DFT results

According to PBEsol, zinc-blende HgTe has a cell volume of 276.9 Å³, a number of atoms in the cell of 8 and a volume per atom of 34.61 Å³.

According to HISS, TiTe4 (P4/mcc) has a unit cell volume (10 atoms) of 292.0 Å³ and a volume per atom of 29.20 Å³.

At the MACE-MPA-0 (machine-learned potential) level, Zr₂NiSi₃ (Fmmm) shows a cell volume of 766.7 Å³, a number of atoms in the cell of 48 and a volume per atom of 15.97 Å³.

At the r2SCAN+rVV10 level, Cs₂LiAlAsP (Cmce) shows a conventional cell volume (Z = 8) of 1310 Å³ and a volume per atom of 27.29 Å³.